Ba3Pd3Ga in C2/m
functional: r2SCAN
formation energy per atom: -0.6 eV/atom